Simulation summary

| Compound | Symmetry | Functional | Remark | Total magnetic moment per atom [μB per atom] |
|---|---|---|---|---|
| In2TiO2 | C2/m | DFT-r2SCAN | the magnetic order is undecided | 0.1 |